DFT results

Compound  Symmetry  Functional  Result
Ti$_6$GaSn$_2$  #189  hybrid DFT (HSE06)  cell volume (Z = 1) 161.5 Å³; volume per atom 17.95 Å³
Cs$_2$CdPbBr$_6$  #123  PET-OMat-S (machine-learned potential)  cell volume 392.7 Å³; number of formula units Z 1
Rb$_3$Na$_3$As$_2$  #166  DFT (r2SCAN)  cell volume (hexagonal axes) 899.9 Å³; number of formula units Z 3
La$_8$Sn$_3$Sb$_3$  #5  r2SCAN+rVV10  cell volume (28 atoms) 922.9 Å³
LaCoGe3  I4mm  DFT (r2SCAN)  cell volume 185.8 Å³; number of atoms in the cell 10
AgSnTe$_3$  #12  r2SCAN+rVV10  cell volume (Z = 4) 633.6 Å³
iridium diphosphide (IrP$_2$)  #14  DFT-LDA  cell volume (Z = 4) 178.8 Å³
Pd$_2$SiGeS$_6$  #8  optB88-vdW  cell volume 427.4 Å³; number of atoms in the cell 20
SrAuO2  R-3m  DFT (PBEsol)  cell volume (hexagonal axes) 233.6 Å³; number of formula units Z 3; volume per atom 19.47 Å³
Mg$_2$ScNi$_3$  #123  vdW-DF-cx  cell volume 86.21 Å³; number of atoms in the cell 6
Mg2CoIn  Cmcm  DFT (r2SCAN)  cell volume (Z = 4) 307.2 Å³; volume per atom 19.20 Å³
Co$_2$Pd$_3$Pt$_5$Cu$_6$  #1  DFT (r2SCAN)  cell volume 213.8 Å³; number of atoms in the cell 16